Computed values

Compound, Space group, Method, Remark, Magnetic moment [μB per formula unit]
Mn2RuSi, F-43m, HISS, other calculations of this phase find no net moment, 8.03
L10 PtFe, -, DFT (LDA), -, 0.00
KInAt4, I222, DFT (r2SCAN), -, 0.00
Cr2InGaO8, Imm2, rVV10, another spin order may be lower, 2.00
rhombohedral AlTiN₂, R3̄m, DFT (r2SCAN), -, 0.00
hexagonal CsBrCl₂, P6₃/mmc, HSE06+D3, -, 0.00
akimotoite (MgSiO3), R-3, hybrid DFT (HSE06), -, 0.00
Cs2TlCu2Cl6, C2/m, r2SCAN+U+rVV10, -, 0.00
rhombohedral Mg₃ScN₃, R3̄m, DFT (r2SCAN), -, 0.00
cubic GdRh, Pm3̄m, HSE06+D3, -, 6.9
orthorhombic TaNiPt, Pmmn, DFT (r2SCAN), -, 0.00
HgNi3O6, C2/m, DFT (r2SCAN), the magnetic order is undecided, 0.00
In4Se3, Pnnm, hybrid DFT (HSE06), -, 0.00
orthorhombic VTaO₄, Pmma, DFT (PBEsol), another spin order may be lower, 1.99
Ba2CaMgSn2, P-4m2, DFT (r2SCAN), -, 0.00
trigonal ScGaN₂, P3m1, DFT (PBE), -, 0.00
MnTiF8, Imm2, r2SCAN+U, the magnetic order is undecided, 0.00
inverse spinel MgFe₂O₄, Imma, vdW-DF3-opt2, -, 0.1
Mo2N, Pmmn, DFT (r2SCAN), -, 0.00
SICl2, C2/m, r2SCAN+rVV10, -, 0.00
Mn3SnN, P-4m2, hybrid DFT (HSE06), -, 0.00
BaZnSbF, P4/nmm, r2SCAN+rVV10, -, 0.00
monoclinic KV(SO₄)₂, C2/m, r2SCAN+U, -, 0.00
monoclinic Ba₄CdRu₃O₁₂, C2/m, DFT (r2SCAN), -, 2.0